Crystal, Space group, System, Method, Remark, Result
MnFe3B4, Pmm2, -, PBEsol+DMFT, -, largest long-lived d-shell local moment in the paramagnetic state 1.055 μ_B; maximum equal-time d-shell moment 2.127 μ_B
cubic NbCo4Cu, No. 216, "Co_{Cu} (q = 0) center, calculated in a cell of 24 atoms", PBEsol+DMFT, -, largest long-lived d-shell local moment in the paramagnetic state 1.479 μ_B; maximum equal-time d-shell moment 1.819 μ_B
orthorhombic Mn2Fe3Pt2Ni, No. 25, under 3 GPa, PBEsol+DMFT, not the ground state, largest long-lived d-shell local moment in the paramagnetic state 3.675 μ_B; maximum equal-time d-shell moment 3.819 μ_B
tetragonal Sr2CoPt3Si4, No. 115, -, PBEsol+DMFT, -, largest long-lived d-shell local moment in the paramagnetic state 0.576 μ_B; maximum equal-time d-shell moment 1.477 μ_B; quasiparticle mass renormalisation 1.449
trigonal BaRuPtO6, No. 162, -, PBEsol+DMFT, -, largest long-lived d-shell local moment in the paramagnetic state 0.568 μ_B; maximum equal-time d-shell moment 1.753 μ_B; quasiparticle mass renormalisation 1.142
tetragonal NbW7, No. 123, -, PBEsol+DMFT, -, largest long-lived d-shell local moment in the paramagnetic state 0.083 μ_B; maximum equal-time d-shell moment 1.692 μ_B; quasiparticle mass renormalisation 1.010
RhAg3Zn4, P4/mmm, -, PBEsol+DMFT, -, largest long-lived d-shell local moment in the paramagnetic state 0.039 μ_B; maximum equal-time d-shell moment 1.021 μ_B; quasiparticle mass renormalisation 1.030
CaLaPt2Ni6B2, P6/mmm, -, PBEsol+DMFT, -, largest long-lived d-shell local moment in the paramagnetic state 0.060 μ_B; maximum equal-time d-shell moment 1.014 μ_B; quasiparticle mass renormalisation 1.218
hexagonal LaMn3Ge2, No. 194, "Cu_{Mn} center (7-fold site), 16.7% Cu doping", PBEsol+DMFT, -, largest long-lived d-shell local moment in the paramagnetic state 3.588 μ_B; maximum equal-time d-shell moment 3.726 μ_B
tetragonal TiNbMoZn, No. 99, "(1 1 0) slab, thickness t = 6.9 Å", PBEsol+DMFT, -, largest long-lived d-shell local moment in the paramagnetic state 0.215 μ_B; maximum equal-time d-shell moment 1.805 μ_B; quasiparticle mass renormalisation 1.159
orthorhombic Ti2Mo, No. 63, -, PBEsol+DMFT, -, largest long-lived d-shell local moment in the paramagnetic state 0.179 μ_B; maximum equal-time d-shell moment 1.742 μ_B; quasiparticle mass renormalisation 1.165
tetragonal NbMnNi2, No. 139, -, PBEsol+DMFT, -, largest long-lived d-shell local moment in the paramagnetic state 2.211 μ_B; maximum equal-time d-shell moment 2.797 μ_B
monoclinic TiOF2 (titanium oxyfluoride), No. 15, -, PBEsol+DMFT, -, largest long-lived d-shell local moment in the paramagnetic state 0.000 μ_B; maximum equal-time d-shell moment 1.092 μ_B